Simulation summary

Q: What does r²SCAN give for Mg5Pd2AuIn2 (space group No. 127)?
A: The quadrupole coupling size (In) is 92.7 MHz and the highest NQR line (In) is 14.9 MHz.